Simulation summary

CaAu (Pm-3m) by PBEsol → formation energy -0.75 eV per atom
PbAuSe (P213) by r²SCAN → formation energy -0.27 eV per atom
Li3Mn4Ni5Ge4 (P-43m) by r²SCAN → formation energy -0.32 eV per atom
FeSc3O6 (Cm) by r²SCAN → formation energy -3.22 eV per atom
BiPO4 (bismuth phosphate) (Cmcm) by r²SCAN → formation energy -2.02 eV per atom [experiment: BiPO4 (monoclinic, P21/c): formation enthalpy = -1173 kJ/mol]
TaW3C (P4/mmm) by r²SCAN → formation energy -0.11 eV per atom
Ba2AcNb7O17 (P2/m) by r²SCAN → formation energy -3.01 eV per atom
BeIn2F4 (P21/m) by r²SCAN → formation energy -2.55 eV per atom